Task: estimate the r2SCAN with spin–orbit coupling result for PdFeHf2Sb2 [I-42d, No. 122] (remark: The undoped crystal's own electrons and holes change the coefficient by 10 μV/K or more up to 10¹⁹ per cm³ at 900 K, and the second set's often at heavier doping and lower temperature too. Those values hang on the gap, and on giving electrons and holes the same relaxation time. HSE06 gives these bands a gap of 1.20 eV).
Answer: undoped conductivity over relaxation time (a, 600 K) 0.0016 ×10¹⁸ per Ω m s, undoped conductivity over relaxation time (a, 900 K) 0.066 ×10¹⁸ per Ω m s, undoped conductivity over relaxation time (c, 600 K) 0.00069 ×10¹⁸ per Ω m s and undoped conductivity over relaxation time (c, 900 K) 0.028 ×10¹⁸ per Ω m s

Q: What does HSE06 with spin–orbit coupling give for CdHg2S3 [Cmc21, No. 36]?
A: The undoped conductivity over relaxation time (600 K) is 0.00024 ×10¹⁸ per Ω m s and the undoped conductivity over relaxation time (900 K) is 0.012 ×10¹⁸ per Ω m s.

Q: What does r2SCAN with spin–orbit coupling give for PtCa2O4 [Cmmm, No. 65]?
A: The undoped conductivity over relaxation time (900 K) is 0.00030 ×10¹⁸ per Ω m s.

Q: What does HSE06 with spin–orbit coupling give for Mg2Ge2As3P [C2, No. 5]?
A: The undoped conductivity over relaxation time (900 K) is 8.3e-05 ×10¹⁸ per Ω m s.

Q: What does r2SCAN with spin–orbit coupling give for Ga2Ag2Se3S [C2, No. 5] (remark: The undoped crystal's own electrons and holes change the coefficient by 10 μV/K or more up to 10¹⁸ per cm³ at 900 K, and the second set's often at heavier doping and lower temperature too. Those values hang on the gap, and on giving electrons and holes the same relaxation time. r2SCAN usually makes a gap too narrow. HSE06 gives these bands a gap of 1.61 eV)?
A: The undoped conductivity over relaxation time (best conducting, 600 K) is 0.00018 ×10¹⁸ per Ω m s, the undoped conductivity over relaxation time (best conducting, 900 K) is 0.011 ×10¹⁸ per Ω m s, the undoped conductivity over relaxation time (second, 600 K) is 0.00016 ×10¹⁸ per Ω m s, the undoped conductivity over relaxation time (second, 900 K) is 0.010 ×10¹⁸ per Ω m s, the undoped conductivity over relaxation time (third, 600 K) is 0.00016 ×10¹⁸ per Ω m s and the undoped conductivity over relaxation time (third, 900 K) is 0.0099 ×10¹⁸ per Ω m s.

Q: What does r2SCAN with spin–orbit coupling give for SiAsS [P-1, No. 2]?
A: The undoped conductivity over relaxation time (best conducting, 900 K) is 0.0012 ×10¹⁸ per Ω m s, the undoped conductivity over relaxation time (second, 900 K) is 0.00073 ×10¹⁸ per Ω m s and the undoped conductivity over relaxation time (third, 900 K) is 0.00061 ×10¹⁸ per Ω m s.

Task: estimate the r2SCAN with spin–orbit coupling result for scheelite-type silver(I) periodate (remark: The undoped crystal's own electrons and holes change the coefficient by 10 μV/K or more up to 10¹⁸ per cm³ at 300 K, up to 10²⁰ at 600 K and up to 10²¹ at 900 K, and the second set's often at heavier doping and lower temperature too. Those values, of which some even have their sign reversed, hang on the gap, and on giving electrons and holes the same relaxation time. r2SCAN usually makes a gap too narrow. HSE06 gives these bands a gap of 1.62 eV; The holes are so heavy that they may hop rather than move in bands, which the calculation assumes).
Answer: undoped conductivity over relaxation time (300 K) 0.0023 ×10¹⁸ per Ω m s, undoped conductivity over relaxation time (600 K) 0.30 ×10¹⁸ per Ω m s and undoped conductivity over relaxation time (900 K) 1.8 ×10¹⁸ per Ω m s

Task: estimate the r2SCAN with spin–orbit coupling result for HfBa2Se4 [I4/mmm, No. 139] (remark: The undoped crystal's own electrons and holes change the coefficient by 10 μV/K or more up to 10¹⁸ per cm³ at 600 K and up to 10¹⁹ at 900 K, and the second set's often at heavier doping and lower temperature too. Those values, of which some even have their sign reversed, hang on the gap, and on giving electrons and holes the same relaxation time. r2SCAN usually makes a gap too narrow. HSE06 gives these bands a gap of 1.12 eV).
Answer: undoped conductivity over relaxation time (a, 600 K) 0.0090 ×10¹⁸ per Ω m s, undoped conductivity over relaxation time (a, 900 K) 0.21 ×10¹⁸ per Ω m s, undoped conductivity over relaxation time (c, 600 K) 0.0019 ×10¹⁸ per Ω m s and undoped conductivity over relaxation time (c, 900 K) 0.032 ×10¹⁸ per Ω m s